formula  symmetry  theory  remark  relative energy vs. the Cmcm polymorph [meV/atom]
Bi2La  P4/nmm  DFT-LDA  doubtful: it includes the strain energy of another functional's geometry  89.88